Computed values

1. Ca<sub>2</sub>InO<sub>3</sub>F (space group P4/nmm): DFT-r2SCAN energy above the convex hull 210 meV atom⁻¹, cohesive energy of the solid 5.03 eV/atom, density 4.28 g/cm^3
2. PbZnSe<sub>2</sub> (space group P6<sub>3</sub>mc): HISS calculated E<sub>g</sub> 1.6 eV
3. Pu(OH)<sub>2</sub>Br (space group P2<sub>1</sub>/m): DFT-r2SCAN density-of-states mass of conduction electrons 6.9 m0, effective conduction band density of states (300 K) 4.5e+20 cm^-3, energy of the next same-spin conduction band above the lowest conduction band 0.11 eV, m*<sub>DOS</sub>,h 28 m0, effective valence band density of states (300 K) 3.6e+21 cm^-3, VB1–VB2 splitting in the spin channel of the VBM 0.00 eV
4. BaSr2MgSi2O8 (space group P-3m1), P on Si's site, in the growth that favours it most: r2SCAN with HSE06 band edges defect formation enthalpy with the Fermi energy at midgap -0.20 eV